formula & symmetry & method & lowest optical phonon at the zone centre (negative if imaginary) [cm⁻¹] & electron-phonon coupling constant λ & electrons' mean free path at 300 K [nm] \\
\hline
Al$_2$CdBaSi & Imm2 & GGA-PBEsol & 61.68 & 0.316 & 9.242 \\